Calculated properties

## TlCdAlF₆ (Imma)
r²SCAN results
average electron effective mass: 1.00 m_0

## Ba2BeZrS5 (Cmc21)
r²SCAN+rVV10 results
average electron effective mass: 0.59 m_0

## KY(BH₄)₄ (Cmcm)
r²SCAN results
average electron effective mass: 1.60 m_0

## La(HCO2)3 (R3m)
r²SCAN results
average electron effective mass: 2.60 m_0